DFT results

AuEuSb (space group P6_3/mmc) / PBE0 / spin moment of Eu: 6.96 μB